Computed values

Within DFT (r2SCAN), Al4Au2PtPdSr2 [Amm2, No. 38] is found to have a unit cell volume of 415.7 Å³ and a number of atoms in the cell of 20.

Within rVV10, SrGe2Br5Cl [Cm, No. 8] is found to have a unit cell volume (Z = 2) of 569.2 Å³.